r2SCAN+rVV10 gives Ba6Pt2HI3 in C2/m an energy above hull of 28 meV/atom, a cohesive energy of 3.90 eV/atom, a states at Fermi level of 0.71 per eV per atom, an unenhanced Sommerfeld coefficient of 20.2 mJ/(mol K²), a density of 5.97 g/cm³ and a formation energy with spin-orbit coupling of -1.189 eV/atom.
r²SCAN predicts that SrZnGe in P63/mmc has an energy above hull of 0.0 meV/atom, a cohesive energy of 3.01 eV/atom, a states at Fermi level of 0.14 per eV per atom, an unenhanced Sommerfeld coefficient of 0.96 mJ/(mol K²) and a density of 5.11 g/cm³.